First-principles data

When ordered SrAuAs0.75P0.25 (No. 44) ((001) in-plane biaxial strain of -1.5%) is calculated with GGA-PBEsol, the lowest ω_opt(Γ) (< 0 if imaginary) is 20.80 cm^-1.